DFT results

Crystal	Space group	Theory	Result
rhombohedral Sr₂RhRuO₆ (strontium rhodium ruthenium oxide)	R-3, No. 148	r2SCAN meta-GGA	hole eff. mass (ab plane) 1.9 m₀; hole effective mass along c 2.1 m₀
triclinic TlRu(HF₂)F₄	P1, No. 1	r2SCAN meta-GGA	hole eff. mass (13° from ab-plane normal) 9.2 m₀
orthorhombic MgBeTe₂ (magnesium beryllium telluride)	Pmn2₁, No. 31	r2SCAN+rVV10	hole mass along the a-axis 0.24 m₀; hole effective mass along c 1.0 m₀; hole effective mass along b 10 m₀
Sr2SnS4	Pnma	r2SCAN+rVV10	hole effective mass along b 1.4 m₀; hole mass along the a-axis 3.0 m₀; hole effective mass along c 4.6 m₀
orthorhombic Cs₃SbO₄	Pnma, No. 62	r2SCAN+rVV10	hole effective mass along b 2.4 m₀; hole effective mass along c 13 m₀; hole mass along the a-axis 16 m₀
phosgenite-type Pb₂(CO₃)Br₂	-	r2SCAN meta-GGA	hole eff. mass (ab plane) 2.7 m₀; hole effective mass along c 0.46 m₀
monoclinic C₂H₉BKN	P2₁/c, No. 14	r2SCAN+rVV10	hole effective mass along c 3.8 m₀; hole effective mass along b 10 m₀
rhombohedral Ga(OH)₃	R-3, No. 148	r2SCAN meta-GGA	hole eff. mass (ab plane) 9.1 m₀; hole effective mass along c 7.1 m₀
RhS2	Pnma	r2SCAN meta-GGA	hole effective mass along b 1.1 m₀; hole mass along the a-axis 1.2 m₀; hole effective mass along c 4.2 m₀
tetragonal Fr₂NiI₅ (francium nickel iodide)	I4mm, No. 107	r2SCAN+U+rVV10	hole eff. mass (ab plane) 1.0 m₀; hole effective mass along c 7.6 m₀
rhombohedral Li₄CaP₂ (lithium calcium phosphide)	R-3m, No. 166	r2SCAN meta-GGA	hole eff. mass (ab plane) 0.43 m₀; hole effective mass along c 1.8 m₀
hexagonal ZrBr₃ (zirconium bromide)	P6₃/mcm, No. 193	r2SCAN+rVV10	hole eff. mass (ab plane) 19 m₀; hole effective mass along c 0.053 m₀
trigonal CeFeI₆ (cerium iron iodide)	P-31m, No. 162	r2SCAN+U+rVV10	hole eff. mass (ab plane) 1.4 m₀; hole effective mass along c 1.4 m₀
monoclinic TlCeS₂Cl	P2₁/m, No. 11	r2SCAN+rVV10	hole mass along the a-axis 0.58 m₀; hole effective mass along b 1.2 m₀; hole effective mass perpendicular to the ab plane 17 m₀
tetragonal MgNiO₂ (magnesium nickel oxide)	I4₁/amd, No. 141	r2SCAN+U	hole eff. mass (ab plane) 1.6 m₀; hole effective mass along c 2.7 m₀
hexagonal La₄VOSe₆	P6₃mc, No. 186	r2SCAN meta-GGA	hole eff. mass (ab plane) 14 m₀; hole effective mass along c 1.2 m₀